Compound, Space group, Functional, Result
hexagonal Pd2Ge, -, r2SCAN+SOC, cell volume 135.3 Å³; number of formula units Z 3; volume per atom 15.04 Å³
Sr2Au2AsPO8, Amm2, PBEsol, volume of the conventional unit cell 407.5 Å³; number of formula units Z 2; volume per atom 14.55 Å³
Mg2Cd3ZnSe6, C222, r²SCAN, cell volume V 645.3 Å³; number of formula units Z 2
Ti4MgC2P, #187, BLYP, volume of the unit cell (8 atoms) 117.6 Å³; volume per atom 14.70 Å³